compound & symmetry & theory & remark & result \\
\hline
TaTiMn & Imma, #74 & r²SCAN+rVV10 & - & unit cell volume (12 atoms) 176.9 Å³ \\
Ag7Pt & Fm-3m, #225 & GGA-PBEsol & - & unit cell volume 522.5 Å³; number of atoms in the cell 32; volume per atom 16.33 Å³ \\
ZrSSe & C2/m, #12 & rev-vdW-DF2 & - & unit cell volume 287.5 Å³; number of atoms in the cell 12; volume per atom 23.96 Å³ \\
Sc2Pd3Al & P-3m1, #164 & PET-OMat-S (machine-learned potential) & - & unit cell volume (12 atoms) 203.4 Å³ \\
lillianite (Pb3Bi2S6) & - & r²SCANh & it relaxed far from the starting structure & unit cell volume (44 atoms) 1153 Å³; volume per atom 26.20 Å³ \\
Cs2PdBr4Cl2 & I4/mmm, #139 & r²SCAN & - & unit cell volume (18 atoms) 600.8 Å³ \\
SnSi & I-4m2 & GGA-PBE & - & unit cell volume (4 atoms) 87.53 Å³ \\
AgInTe2 & Pna2_1, #33 & MACE-MPA-0 (machine-learned potential) & - & unit cell volume 562.5 Å³; number of formula units Z 4 \\
AgCu2Al & P-6m2, #187 & r²SCAN & - & unit cell volume (4 atoms) 64.12 Å³ \\
InTlF6 & R-3, #148 & SevenNet-0 (machine-learned potential) & - & unit cell volume (hexagonal axes, 24 atoms) 399.0 Å³; volume per atom 16.63 Å³ \\
Nb2Ge & I4/mcm, #140 & r²SCAN & - & unit cell volume (Z = 4) 204.3 Å³; volume per atom 17.03 Å³ \\
Be5Ge2N6 & P21212 & HSE & - & unit cell volume 423.3 Å³; number of formula units Z 4 \\
Rb2PtBr4 & P4/mmm, #123 & r²SCAN+rVV10 & - & unit cell volume (7 atoms) 250.3 Å³; volume per atom 35.76 Å³ \\
LaLiH2F2 & R3m & optB88-vdW & - & unit cell volume (hexagonal axes, Z = 3) 222.8 Å³ \\
Ca2TiSnO6 & P4/mmm, #123 & PET-OMat-S (machine-learned potential) & - & unit cell volume (10 atoms) 126.3 Å³ \\
CdHg2ZnS4 & C2, #5 & r²SCAN & - & unit cell volume 386.0 Å³; number of atoms in the cell 16; volume per atom 24.12 Å³ \\